Computed values

Co1 Ta1 Zn2 [Fm-3m, no. 225] by r2SCAN meta-GGA => mass density 11.14 g/cm^3, ΔE vs. competing phases 366 meV atom⁻¹, cohesive energy of the solid 3.68 eV/atom, N(EF) 0.34 per eV per atom